First-principles data

crystal; symmetry; theory; result
intermetallic SrYPt₂Zn₂; #164; revTPSS; unit cell volume (Z = 1) 126.8 Å³
RbMoF₆ (rubidium molybdenum fluoride); #148; PET-OMat-S (machine-learned potential); unit cell volume (hexagonal axes, 24 atoms) 421.9 Å³
intermetallic TaRuPtCu; #47; HSE06; "unit-cell volume 57.25 Å³; number of formula units Z 1"
intermetallic Pt₂CuAl; #47; LDA; "conventional cell volume 53.51 Å³; number of atoms in the cell 4; volume per atom 13.38 Å³"